Calculated properties

trigonal NiZrTe2 (P3m1, no. 156)
functional: DFT (r2SCAN)
cell volume (Z = 1): 94.88 Å³